Simulation summary

* Eu2Te4O11 (C2/c): r²SCAN cell volume 1025 Å³, number of formula units Z 4
* CsRbSr2Cl6 (Amm2): PET-OMAD-S+D3(BJ) (machine-learned potential) cell volume (20 atoms) 608.3 Å³
* CdMgSe₂ (P3m1, #156): r2SCAN+D3(BJ) cell volume (4 atoms) 108.3 Å³
* MoNb₅C₃N₃ (P3m1, #156): PET-OMAD-S (machine-learned potential) cell volume (Z = 1) 126.4 Å³